{"compound": "C8H15Cl3HgN2", "space_group": "Cc, no. 9", "method": "r2SCAN+rVV10", "valence-band hole effective mass at an angle of 2° to c [m_e]": 2.4, "hole effective mass along b [m_e]": 25, "valence-band hole effective mass at an angle of 2° to the reciprocal axis a* [m_e]": 27}
{"compound": "Br5 Fr2 Li3", "space_group": "C2/m, no. 12", "method": "r2SCAN+rVV10", "hole effective mass along [001] [m_e]": 0.83, "hole effective mass along b [m_e]": 5.4, "hole effective mass perpendicular to the bc plane [m_e]": 7.0}
{"compound": "Ag2 Mn1 S4 Si1", "space_group": "I-42m, no. 121", "method": "r²SCAN", "in-plane (ab) hole effective mass [m_e]": 1.5, "hole effective mass along [001] [m_e]": 6.7}
{"compound": "Cs2 Se3 Si1", "space_group": "C2/m, no. 12", "method": "r2SCAN+rVV10", "hole effective mass along b [m_e]": 2.5, "hole band mass in a direction inclined at 11° to [100] [m_e]": 2.9, "hole effective mass at 11° from the normal to the ab plane [m_e]": 3.7}
{"compound": "BaTaVO6", "space_group": "P3", "method": "r²SCAN", "in-plane (ab) hole effective mass [m_e]": 2.4, "hole effective mass along [001] [m_e]": 2.8}
{"compound": "Ba1 H2 S2", "space_group": "Pnma, no. 62", "method": "r²SCAN", "hole effective mass along b [m_e]": 2.5, "hole effective mass along [001] [m_e]": 3.8, "effective mass of holes in the a direction [m_e]": 4.2}
{"compound": "Ca1 P3", "space_group": "C2/m, no. 12", "method": "r²SCAN", "hole effective mass along b [m_e]": 0.22, "hole effective mass at 11° from the normal to the ab plane [m_e]": 0.90, "hole band mass in a direction inclined at 11° to [100] [m_e]": 5.3}
{"compound": "Bi1 Li1 S3 Sr1", "space_group": "P2_1/m, no. 11", "method": "r²SCAN", "mh* at 18° from [101] [m_e]": 0.83, "hole effective mass along b [m_e]": 1.4, "mh* at 17° from [10−1] [m_e]": 3.6}
{"compound": "Ni1 Si64", "space_group": "R-3m, no. 166", "method": "r²SCAN", "in-plane (ab) hole effective mass [m_e]": 0.25, "hole effective mass along [001] [m_e]": 1.0}
{"compound": "Pu1 Rb1 Se3 Sn1", "space_group": "P2_1/m, no. 11", "method": "r2SCAN+rVV10", "hole effective mass along b [m_e]": 0.41, "hole band mass in a direction inclined at 17° to [100] [m_e]": 25, "hole effective mass at 17° from the normal to the ab plane [m_e]": 41}
{"compound": "C19H13BrO", "space_group": "P-1, no. 2", "method": "r2SCAN+rVV10", "hole mass mh at 17° off the b-axis [m_e]": 4.1, "hole band mass in a direction inclined at 17° to [100] [m_e]": 11}
{"compound": "Li2CuTaSe4", "space_group": "P-42m", "method": "r2SCAN+rVV10", "in-plane (ab) hole effective mass [m_e]": 2.0, "hole effective mass along [001] [m_e]": 1.2}
{"compound": "As1 Cs1 F6 Rb2", "space_group": "P2_1/c, no. 14", "method": "r²SCAN", "hole effective mass along b [m_e]": 3.7, "hole band mass in a direction inclined at 8° to [100] [m_e]": 4.8, "hole effective mass at 8° from the normal to the ab plane [m_e]": 7.3}
{"compound": "BaCuTiS3", "space_group": "Cmcm", "method": "r²SCAN", "effective mass of holes in the a direction [m_e]": 2.0, "hole effective mass along [001] [m_e]": 4.3, "hole effective mass along b [m_e]": 14}
{"compound": "Ce1 Cl1 H1 I1", "space_group": "P-3m1, no. 164", "method": "r2SCAN+rVV10", "in-plane (ab) hole effective mass [m_e]": 3.4}
{"compound": "As1 H1 Li1 Y1", "space_group": "P4/nmm, no. 129", "method": "r²SCAN", "in-plane (ab) hole effective mass [m_e]": 1.8, "hole effective mass along [001] [m_e]": 0.64}
{"compound": "Bi1 Fe1 O5 Zn1", "space_group": "P2_1/c, no. 14", "method": "r2SCAN+U", "hole effective mass along b [m_e]": 2.6, "mh* at 2° from [10−1] [m_e]": 6.7, "mh* at 27° from [101] [m_e]": 10}
{"compound": "MgMnO(PO4)", "space_group": "Cc", "method": "r2SCAN+U", "hole effective mass along [001] [m_e]": 1.2}
{"compound": "Ba2Si2O5(OH)2·H2O", "space_group": "Fdd2, no. 43", "method": "r²SCAN", "effective mass of holes in the a direction [m_e]": 6.1, "hole effective mass along [001] [m_e]": 15}
{"compound": "CaHo2S4", "space_group": "Pnma", "method": "r²SCAN", "hole effective mass along [001] [m_e]": 0.37, "effective mass of holes in the a direction [m_e]": 1.6, "hole effective mass along b [m_e]": 2.8}
{"compound": "Ac1 H5 Os1", "space_group": "Cmcm, no. 63", "method": "r²SCAN", "hole effective mass along [001] [m_e]": 0.82, "effective mass of holes in the a direction [m_e]": 4.8, "hole effective mass along b [m_e]": 16}
{"compound": "CsTlNbCl6", "space_group": "C2/c", "method": "r2SCAN+rVV10", "hole effective mass along b [m_e]": 3.2, "hole effective mass perpendicular to the bc plane [m_e]": 3.8}
{"compound": "C11H11ClN2O6S", "space_group": "P-1, no. 2", "method": "r2SCAN+rVV10", "mh* at 6° from [011] [m_e]": 1.6, "valence-band hole effective mass at an angle of 8° to the reciprocal axis a* [m_e]": 3.9, "effective hole mass at 29 degrees from the direction perpendicular to the a–c plane [m_e]": 13}
{"compound": "C11H12N4O", "space_group": "C2/c", "method": "r2SCAN+rVV10", "out-of-plane hole effective mass (⊥ ab) [m_e]": 7.1, "hole effective mass along b [m_e]": 9.2, "effective mass of holes in the a direction [m_e]": 20}